Simulation summary

The S_Se defect in ZrGaSe (P4/nmm) (1 in 8) was studied in PET-OMat-S (machine-learned potential), where its energy of substitution equals -0.32 eV.
Within DFT (r2SCAN), the Cd_Ga defect in Ga2Al (P4/mmm) (1 in 36) is found to have an energy of substitution of 0.24 eV.